First-principles data

- EuNpO₈P₂ (P1̄, triclinic): r2SCAN+U per-atom electron population of the occupied Eu(5d) states 1.0, centroid of the occupied Eu 5d PDOS (E_F = 0) -5.36 eV, per-atom electron population of the occupied Eu(4f) states 6.5, centroid of the occupied Eu 4f PDOS (E_F = 0) -0.82 eV, per-atom electron population of the occupied Np(6d) states 1.2, centroid of the occupied Np 6d PDOS (E_F = 0) -5.68 eV
- BaFGaO₄Sr₂ (I4/mcm, tetragonal): DFT (r2SCAN) per-atom electron population of the occupied O(2p) states 5.2, occupied O 2p band center relative to the valence band maximum -1.26 eV, per-atom electron population of the occupied F(2p) states 5.8, occupied F 2p band center relative to the valence band maximum -4.16 eV
- Au₂Ba₃Ge₄Pd₂ (Immm, orthorhombic): DFT (r2SCAN) per-atom electron population of the occupied Ge(4s) states 1.6, centroid of the occupied Ge 4s PDOS (E_F = 0) -8.48 eV, per-atom electron population of the occupied Ge(4p) states 3.3, centroid of the occupied Ge 4p PDOS (E_F = 0) -2.60 eV
- In2Ga3 (R-3m): DFT (r2SCAN) per-atom electron population of the occupied In(5s) states 1.2, centroid of the occupied In 5s PDOS (E_F = 0) -4.89 eV, per-atom electron population of the occupied In(5p) states 1.7, centroid of the occupied In 5p PDOS (E_F = 0) -3.77 eV, per-atom electron population of the occupied Ga(4s) states 1.2, centroid of the occupied Ga 4s PDOS (E_F = 0) -5.72 eV